formula & symmetry & case & functional & remark & result \\
\hline
Ti3TaAl2C2 & P3m1 & - & DFT-PBEsol & - & density of states within about 0.2 eV of the Fermi level 0.361 states/eV per atom \\
Ti₅Pd₄Pt & P4/mmm, no. 123 & - & DFT-r2SCAN & - & magnetic moment 0.00 μB per atom \\
Si₃As₄O₁₂ & R3c, no. 161 & - & DFT-HSE06 & - & computed band gap 5.96 eV \\
AlPoAt & P2₁/c, no. 14 & - & r2SCAN+rVV10 & - & field gradient Vzz (Al) -0.58 ×10²¹ V/m²; field gradient's asymmetry (Al) 0.81; quadrupole coupling size (Al) 2.05 MHz; highest NQR line (Al) 0.558 MHz; field gradient Vzz (Po) -25.5 ×10²¹ V/m²; field gradient's asymmetry (Po) 0.66 \\
zinc-blende Ge₀.₅Si₀.₅ & F4̄3m, no. 216 & - & DFT-HSE06 & - & computed least direct gap 2.50 eV; density 3.91 g/cm³; energy above competing phases 18 meV/atom \\
CoPO₃F·3H₂O & P1̄, no. 2 & - & r2SCAN+U+rVV10 & - & mean Bader charge (Co) 1.49 e; mean Bader charge (H) 0.64 e; mean Bader charge (P) 3.88 e; mean Bader charge (O) -1.39 e; mean Bader charge (F) -0.85 e \\
Rb2TeO3 & C2/m & - & r2SCAN shifted to the HSE06 gap & - & refractive index at 589 nm (nearly perpendicular to the ab plane) 1.67; refractive index at 589 nm (along b) 1.76; refractive index at 589 nm (at 4° from a) 1.76 \\
Sc2TiGe & Cmcm & on the lattice of TiNb2Ge & DFT-r2SCAN & - & magnetic moment 0.85 μB per atom \\
Zr₄GeN₂S & P6̄m2, no. 187 & - & DFT-r2SCAN & - & formation energy -1.54 eV per atom \\
RbMgAsI₆ & P312, no. 149 & Li-for-Mg substitution (Li_Mg), at the chemical potentials of the host's decomposition phases & r2SCAN+rVV10 with HSE06 band edges & further charges may be stable & formation energy with Fermi level at valence band top (charge 0) 0.46 eV; formation energy with Fermi level at valence band top (charge -1) 1.66 eV \\
Pd₆SiC₂ & P6̄, no. 174 & - & MS-B86bl & - & density of states within about 0.2 eV of the Fermi level 0.298 states/eV per atom \\
MgScAlO₄ & P2/m, no. 10 & - & DFT-r2SCAN & - & shear modulus 88 GPa; Young's modulus 226 GPa \\
ordered W₀.₂₅Mo₀.₇₅ & Cmcm, no. 63 & - & DFT-r2SCAN & - & interband ε2 (0.5 eV) 35; interband ε2 (0.75 eV) 26; interband ε2 (1 eV) 23; interband ε2 (1.25 eV) 20; interband ε2 (1.5 eV) 22; interband ε2 (2 eV) 28 \\
ordered Cd₀.₅Zn₀.₅Te & Cm, no. 8 & Li-for-Cd substitution (Li_Cd), 2a (0.24, 0, 0.91), allowed μi giving the lowest defect ΔHf & r2SCAN+rVV10 with HSE06 band edges & - & formation energy with Fermi level in mid gap -0.09 eV \\
orthorhombic AlGaN₂(100) [wurtzite (11-20)] on orthorhombic Gd₃NbO₇(010) & - & - & r2SCAN+rVV10 & - & work of separation 1.48 J/m²; shortest distance across 1.73 Å; interface dipole -0.34 eV \\
TiNi₄Ir & F4̄3m, no. 216 & - & DFT-r2SCAN & - & colour CIELAB (L*) 84; colour CIELAB (a*) 1; colour CIELAB (b*) 0.00; colour CIELAB (C*) 1 \\